Calculated properties

A (001)-oriented surface of La2RuRh3As4 (space group P-4m2) (terminated by a half layer of La over Rh) was studied in r²SCAN, where its E_vac − EF equals 2.00 eV.

Within r²SCAN, Cu4Au3Al (space group P4/mmm) is found to have an ε2 at 0.5 eV excluding the intraband (Drude) term of 117, an ε2 at 0.75 eV excluding the intraband (Drude) term of 60, an ε2 at 1 eV excluding the intraband (Drude) term of 47, an ε2 at 1.25 eV excluding the intraband (Drude) term of 32, an ε2 at 1.5 eV excluding the intraband (Drude) term of 16 and an ε2 at 2 eV excluding the intraband (Drude) term of 9.9.